{"compound": "Cu3 Ga3 Ge4 Hg2 Te16", "space_group": "#81", "system": "temperature: 600, bands: hse06, carriers: electrons, doping: 19", "method": "AMSET without the carriers' screening of phonons (r2SCAN's bands fitted to HSE06's, with spin-orbit coupling)", "electron mobility at 600 K (AMSET) [cm² V⁻¹ s⁻¹]": 27, "electron mobility μe at 600 K along the second-highest-mobility axis (AMSET) [cm² V⁻¹ s⁻¹]": 32, "Fröhlich scattering fraction for electrons in the impurity-free crystal at 600 K [%]": 94, "inverse electron lifetime due to polar phonons in the impurity-free crystal at 600 K [per ps]": 76.5, "electron drift mobility μ computed using AMSET at a carrier density of 10¹⁹ cm⁻³ and 600 K [cm² V⁻¹ s⁻¹]": 24, "n-type electrical conductivity from AMSET at a carrier density of 10¹⁹ cm⁻³ and T = 600 K [S/cm]": 38}
{"compound": "half-Heusler TiNiPb", "space_group": "#216", "method": "r2SCAN", "ΔEf [eV atom⁻¹]": -0.30}
{"compound": "rocksalt ScC", "space_group": "#225", "method": "r2SCAN", "average volume per atom [Å^3/atom]": 12.8}
{"compound": "cubic double perovskite Sr2AlTaO6", "method": "r2SCAN", "Al 3p PDOS per atom integrated over occupied states": 0.7, "normalized first moment of the occupied Al 3p projected density of states about the VBM [eV]": -4.14, "Ta 5d PDOS per atom integrated over occupied states": 2.5, "normalized first moment of the occupied Ta 5d projected density of states about the VBM [eV]": -3.85, "O 2p PDOS per atom integrated over occupied states": 5.1, "normalized first moment of the occupied O 2p projected density of states about the VBM [eV]": -2.35}
{"compound": "chromatite (CaCrO4)", "system": "Y_Ca defect", "method": "r2SCAN with HSE06 band edges", "remark": "further charges may be stable; Its formation energy is below zero at every Fermi level, so either the crystal takes up this defect in bulk, or a competing phase that would limit it isn't listed", "unpaired electron count at charge +1": 0.00, "unpaired electron count at charge 0": 1}
{"compound": "Ag15 Al7 Ga8 Pb1 Se32 Zn1", "space_group": "#81", "method": "HSEsol", "net spin moment [μ_B/atom]": 0.00}
{"compound": "Cu5 Pd4 Ti1", "space_group": "#2", "method": "r2SCAN", "average imaginary part of the interband relative permittivity (800–2500 nm)": 42}
{"compound": "Ag1 Al1 Si1 Te4", "space_group": "#82", "system": "electrons as charge carriers", "method": "r2SCAN+SOC", "highest power factor normalised by the relaxation time at 600 K with a Seebeck coefficient of magnitude no less than 100 microvolts per K [×10¹⁰ W/(m K² s)]": 7.7, "highest power factor normalised by the relaxation time at 900 K with a Seebeck coefficient of magnitude no less than 100 microvolts per K [×10¹⁰ W/(m K² s)]": 15}
{"compound": "Ba8 Ga2 Sn1", "space_group": "#12", "method": "r2SCAN", "average volume per atom [Å^3/atom]": 44.3}
{"compound": "Sr-åkermanite (Sr2MgSi2O7)", "method": "r2SCAN", "max. EO coefficient rij [pm/V]": 0.20, "largest product of the cubed refractive index and the Pockels coefficient [pm/V]": 0.89, "maximum n³r/ε with ε along the applied field [pm/V]": 0.11}
{"compound": "Sc5 Se1 Te4 (0 0 1) surface", "space_group": "#12", "method": "r2SCAN", "γ_surf [J m⁻²]": 0.64}
{"compound": "Rh1 Te1 Y3", "space_group": "#11", "method": "r2SCAN+rVV10", "ΔEf [eV atom⁻¹]": -0.91}
{"compound": "tellurium dioxide (100) (P4_12_12) covered by strontium oxide (100) (Fm-3m)", "method": "r2SCAN+rVV10 with HSE06 band edges", "ΔEv (film relative to the substrate) [eV]": 0.172, "ΔEc (film relative to the substrate) [eV]": 0.821}
{"compound": "C1 Mn2", "space_group": "#58", "system": "+0.8% uniaxial deformation along [010]", "method": "PBEsol", "longest C–neighbour distance in the first coordination sphere [Å]": 1.936, "strain averaged over the two transverse directions [%]": -0.218}
{"compound": "glassy SnO2-Ga2O3-ZnO (15.5 mol% ZnO and 10.5 mol% Ga2O3, balance SnO2)", "method": "r2SCAN+rVV10", "remark": "a learned potential made the glass", "Cahill-Pohl minimum thermal conductivity at 300 K [W/(m·K)]": 1.0, "Cahill minimum lattice thermal conductivity κ_min at high temperature [W/(m·K)]": 1.1, "longitudinal acoustic velocity [km/s]": 5.36, "transverse sound velocity vt [km/s]": 2.76}
{"compound": "NaCuO2", "space_group": "C2/m", "method": "r2SCAN+SOC", "remark": "The undoped crystal's own electrons and holes change the coefficient by 10 μV/K or more up to 10¹⁸ per cm³ at 600 K and up to 10¹⁹ at 900 K, and the second set's often at heavier doping and lower temperature too. Those values, of which some even have their sign reversed, hang on the gap, and on giving electrons and holes the same relaxation time. r2SCAN usually makes a gap too narrow. HSE06 gives these bands a gap of 2.52 eV", "undoped Seebeck coefficient along the best-conducting direction at 600 K [μV/K]": -352, "undoped Seebeck coefficient along the best-conducting direction at 900 K [μV/K]": -231, "S (undoped, second-best conducting axis, 600 K) [μV/K]": -804, "S (undoped, second-best conducting axis, 900 K) [μV/K]": -588, "S (undoped, third-best conducting axis, 600 K) [μV/K]": 357, "S (undoped, third-best conducting axis, 900 K) [μV/K]": 316}
{"compound": "Mo3P", "space_group": "Pm-3n", "method": "PET-MAD-S 1.6 (machine-learned potential)", "ΔEf [eV atom⁻¹]": -0.14}
{"compound": "Be1 Cd1 Te2", "space_group": "#31", "system": "electrons as charge carriers", "method": "r2SCAN+SOC", "max. power factor/τ (T = 300 K) [×10¹⁰ W/(m K² s)]": 11, "max. power factor/τ (T = 600 K) [×10¹⁰ W/(m K² s)]": 37, "max. power factor/τ (T = 900 K) [×10¹⁰ W/(m K² s)]": 70}
{"compound": "Cl6 In1 Pb1 Sc1", "space_group": "#149", "system": "+0.5% uniaxial deformation along [0001]", "method": "MACE-MPA-0 (machine-learned potential)", "average volume per atom [Å^3/atom]": 34.0}
{"compound": "Mg1 Pd2 Zn1 (1 1 0) surface", "space_group": "#123", "system": "d_slab = 8.3 Å", "method": "vdW-DF3-opt1", "remark": "doubtful", "electronic DOS in a window of about ±0.2 eV centered on the Fermi energy [states/eV per atom]": 0.350}
{"compound": "barium tetragermanate-type BaSi4O9", "space_group": "#150", "system": "O_i defect", "method": "HSE06", "(2+/0) CTL above the VBM [eV]": 1.00, "(2+/0) CTL below the CBM [eV]": 5.46, "(0/-) CTL above the VBM [eV]": 3.51, "(0/-) CTL below the CBM [eV]": 2.94, "(-/2-) CTL above the VBM [eV]": 4.79, "(-/2-) CTL below the CBM [eV]": 1.66}
{"compound": "Ba8Au2Ga", "space_group": "Cm", "method": "r2SCAN", "Ba-5d N(EF) per eV per Ba atom": 0.90, "Au-5d N(EF) per eV per Au atom": 0.036, "Ga-4s N(EF) per eV per Ga atom": 0.019, "Ga-4p N(EF) per eV per Ga atom": 0.91}
{"compound": "As4 Hf1 Ni3 Pd1 Ti1 Zr1", "space_group": "#6", "method": "r2SCAN", "As-4p N(EF) per eV per As atom": 0.073}
{"compound": "BaScN3", "space_group": "Pm-3m", "method": "PET-MAD-S 1.6 (machine-learned potential)", "average volume per atom [Å^3/atom]": 15.6}